Simulation summary

Within DFT-PBEsol, In7SnPb (P312) is found to have a unit-cell volume (9 atoms) of 236.4 Å³.
L21 Co2MnSn was studied in DFT (LDA), where its unit-cell volume (16 atoms) equals 198.7 Å³.